K2O2 (potassium oxide) (Cmce)
functional: PBE
cell volume (Z = 4): 315.0 Å³
volume per atom: 19.69 Å³

PtTe2 (P-3m1)
functional: AM05
cell volume: 74.48 Å³
number of formula units Z: 1

YB (Cmcm)
functional: r2SCAN
cell volume (Z = 4): 147.7 Å³

intermetallic Lu3RhNi2 (P4/mmm)
functional: r2SCAN+rVV10
cell volume (Z = 1): 105.9 Å³